crystal & symmetry & method & result \\
\hline
L12 La3In & Pm-3m, #221 & DFT (PBEsol) & conventional cell volume 122.6 Å³; number of atoms in the cell 4 \\
Co2TiSi2 & I4/mmm, #139 & PET-OMat-S (machine-learned potential) & unit cell volume (10 atoms) 128.5 Å³ \\
Zr2SiGeO8 & I-4m2, #119 & SevenNet-l3i5 (machine-learned potential) & cell volume V (24 atoms) 282.3 Å³; volume per atom 11.76 Å³ \\
1T-TiSe2 & P-3m1 & PBE+D3(BJ) & unit cell volume 61.48 Å³; number of atoms in the cell 3; volume per atom 20.49 Å³ \\
WTe2 & Pmn21, #31 & PBE+D3(BJ) & conventional cell volume 297.3 Å³; number of formula units Z 4 \\
Ag2PtCl6 & P-31m, #162 & DFT-LDA & unit cell volume (9 atoms) 184.2 Å³; volume per atom 20.47 Å³ \\
TaCrP2 & Imm2, #44 & PET-OMat-S (machine-learned potential) & unit-cell volume 115.1 Å³; number of atoms in the cell 8 \\
CuAu-ordered InGaP2 & - & DFT (PBE) & unit cell volume 94.28 Å³; number of formula units Z 1 \\
TlNdTe2 & R-3m, #166 & DFT (PBEsol) & volume of the conventional unit cell (hexagonal axes) 413.2 Å³; number of formula units Z 3 \\
Cr3AlC & Pm-3m, #221 & r2SCAN meta-GGA & unit cell volume (Z = 1) 61.35 Å³ \\
Ru3Cu2Ag & P3m1 & DFT (PBEsol) & unit-cell volume (6 atoms) 80.42 Å³; volume per atom 13.40 Å³ \\
Sc5C2Cl9 & P-1, #2 & r2SCAN meta-GGA & conventional cell volume (32 atoms) 736.6 Å³ \\
MgO2 & Pa-3, #205 & HSE06 hybrid DFT & volume of the conventional unit cell 112.8 Å³; number of formula units Z 4 \\
C14 CaMg2 & - & OFR2 & volume of the conventional unit cell (Z = 4) 329.2 Å³ \\
MgZnS2 & P3m1, #156 & DFT (PBEsol) & unit-cell volume 83.46 Å³; number of formula units Z 1 \\
Pd2Ga3 & P-3m1, #164 & r2SCAN meta-GGA & unit-cell volume (Z = 1) 81.01 Å³ \\
Ca5Po4Se & Immm & r²SCAN+rVV10 & cell volume V (Z = 2) 651.8 Å³ \\
Bi2SiO5 & Cmc21, #36 & r²SCAN+rVV10 & unit cell volume 438.4 Å³; number of atoms in the cell 32 \\
Li2ZrGe2O7 & P-1, #2 & r2SCAN meta-GGA & unit cell volume (Z = 2) 294.5 Å³; volume per atom 12.27 Å³ \\
Ge2N2O & Imm2 & DFT-LDA & unit cell volume (Z = 2) 132.6 Å³; volume per atom 13.26 Å³ \\
LaAgTa4O12 & Amm2, #38 & r2SCAN meta-GGA & unit cell volume (36 atoms) 484.9 Å³; volume per atom 13.47 Å³ \\
ZrMo2B2 & I4/mmm & SevenNet-0 (machine-learned potential) & cell volume V 130.3 Å³; number of atoms in the cell 10 \\
ZrTiCo2 & Fm-3m, #225 & r2SCAN meta-GGA & conventional cell volume 239.8 Å³; number of atoms in the cell 16 \\
SnPbGe3Si3 & Pm & DFT (PBEsol) & unit cell volume 199.7 Å³; number of formula units Z 1 \\